Simulation summary

tetragonal Mg5Ni3Mn4O7 (P4/mmm) | r²SCAN | cell volume (Z = 1): 196.7 Å³